## MgSnI4 (C2/m)
HSE06+D3 results
unit cell volume: 429.7 Å³
number of atoms in the cell: 12
volume per atom: 35.81 Å³

## TlCuTiSe3 (P21/m)
HSE06 results
unit cell volume: 278.4 Å³
number of atoms in the cell: 12
volume per atom: 23.20 Å³

## ZnEu2BaO5 (Pnma, No. 62)
PBE0 results
unit cell volume (Z = 4): 518.8 Å³
volume per atom: 14.41 Å³

## Sn2NiLa (Cmcm, No. 63)
r²SCAN results
unit cell volume: 377.0 Å³
number of atoms in the cell: 16
volume per atom: 23.56 Å³